Calculated properties

trigonal Ta2VMn3 (01-11) surface (P-3m1), non-spin-polarized / r²SCAN / surface energy 3.5 J/m²
BaNiF4 (Cmc21), (100) surface, ending in BaNiF4 over BaNiF4 / r²SCAN+U / surface energy 0.6 J/m²
alpha-thorium disilicide (0 0 1) surface / r²SCAN / surface energy 0.9 J/m²
hexagonal LaY3Rh3PtSbTe3 (11-21) surface (P6_3mc) / r²SCAN+rVV10 / surface energy 1.2 J/m²
tetragonal MgCd4Te5 (1110) surface (I-4m2), MgCd4Te5 termination above MgCd4Te5 / r²SCAN+rVV10 / surface energy 0.4 J/m²
hexagonal ErIrIn (11-21) surface (P-62m) / r²SCAN / surface energy 1.2 J/m²
orthorhombic Na6LaSb3 (1 1 0) surface (Immm) / r²SCAN / surface energy 0.4 J/m²
orthorhombic Cu2ZnAl2 (1 0 0) surface (Pmmn), 8.1 Å thick film / r²SCAN+rVV10 / surface energy 1.6 J/m²